{"compound": "ZnCd2HgSb4", "space_group": "Pc", "method": "r2SCAN's bands fitted to HSE06's (with spin-orbit coupling)", "bandgap of the input band structure (HSE06 with SOC) [eV]": 0.35}
{"compound": "GaInTeSe", "space_group": "R3m", "system": "temperature: 300, bands: hse06, carriers: electrons, doping: 19", "method": "r2SCAN's bands fitted to HSE06's (with spin-orbit coupling)", "bandgap of the input band structure (HSE06 with SOC) [eV]": 1.04}
{"compound": "Ti2Cu7NaSe8", "space_group": "P-4m2", "system": "temperature: 300, bands: hse06, carriers: electrons, doping: 19", "method": "r2SCAN's bands fitted to HSE06's (with spin-orbit coupling)", "bandgap of the input band structure (HSE06 with SOC) [eV]": 2.20}
{"compound": "Nb2Se9", "space_group": "P-1", "method": "r2SCAN's bands fitted to HSE06's (with spin-orbit coupling)", "bandgap of the input band structure (HSE06 with SOC) [eV]": 1.48}
{"compound": "ZnLiCsS2", "space_group": "I-4m2", "method": "r2SCAN's bands fitted to HSE06's (with spin-orbit coupling)", "bandgap of the input band structure (HSE06 with SOC) [eV]": 3.66}
{"compound": "IrRhS3", "space_group": "R-3", "system": "temperature: 600, bands: hse06, carriers: holes, doping: 19", "method": "r2SCAN's bands fitted to HSE06's (with spin-orbit coupling)", "bandgap of the input band structure (HSE06 with SOC) [eV]": 1.57}
{"compound": "In4Se3", "space_group": "Pnnm", "system": "temperature: 300, bands: hse06, carriers: holes, doping: 19", "method": "r2SCAN's bands fitted to HSE06's (with spin-orbit coupling)", "bandgap of the input band structure (HSE06 with SOC) [eV]": 0.59}
{"compound": "In2Ag2Te3S", "space_group": "C2", "system": "temperature: 600, bands: hse06, carriers: electrons, doping: 19", "method": "r2SCAN's bands fitted to HSE06's (with spin-orbit coupling)", "bandgap of the input band structure (HSE06 with SOC) [eV]": 0.94}
{"compound": "BiIrTe", "space_group": "P213", "system": "temperature: 600, bands: hse06, carriers: holes, doping: 19", "method": "r2SCAN's bands fitted to HSE06's (with spin-orbit coupling)", "bandgap of the input band structure (HSE06 with SOC) [eV]": 0.90}
{"compound": "VCu2KTe4", "space_group": "Ama2", "system": "temperature: 600, bands: hse06, carriers: holes, doping: 19", "method": "r2SCAN's bands fitted to HSE06's (with spin-orbit coupling)", "bandgap of the input band structure (HSE06 with SOC) [eV]": 1.02}